Rb2InNp3O12 in C2/m by r²SCAN -> nearest neighbours (Np–O) 1.92 Å, nearest neighbours (In–O) 2.13 Å, nearest neighbours (Rb–O) 3.21 Å
LuAcS3 in Cmcm by r²SCAN -> nearest neighbours (Lu–S) 2.61 Å, nearest neighbours (Ac–S) 2.95 Å